Within r²SCAN, Pd12SnBiAs2 (space group P2/m) (remark: doubtful: it includes the strain energy of another functional's geometry) is found to have an energy of mixing from Pd6BiAs and Pd6SnAs in the R-3m structure of 4.423 meV/atom.